First-principles data

rubidium hexafluorogermanate (Rb2GeF6) (No. 186) by r²SCAN (remark: without LO-TO splitting) => top zone-centre optical mode 624 cm^-1
thortveitite-type manganese pyrophosphate, +0.5% biaxial strain in the (100) plane by HSE => calculated bandgap energy 4.55 eV